DFT results

Q: What does DFT (r2SCAN) give for Ag2Au3Ga2 in C2/m?
A: The C46 is -1.4 GPa.

Q: What does DFT (r2SCAN) give for orthorhombic Al₅O₃N₃ in Pmm2, #25?
A: The C11 is 358 GPa, the C12 is 17.1 GPa, the C13 is 113 GPa, the C22 is 266 GPa, the C23 is 76.3 GPa and the C33 is 188 GPa.

Q: What does DFT (r2SCAN) give for triclinic sodium orthoplumbate (Na₄PbO₄) in P-1, #2?
A: The C45 is 2.7 GPa, the C46 is 2.1 GPa and the C56 is 1.9 GPa.

Task: estimate the r²SCAN+rVV10 result for triclinic Sc(NH₃)Cl₃ in P-1, #2.
Answer: C24 -2.8 GPa, C25 -2.6 GPa, C26 4.2 GPa, C34 0.1 GPa, C35 -5.4 GPa and C36 1.3 GPa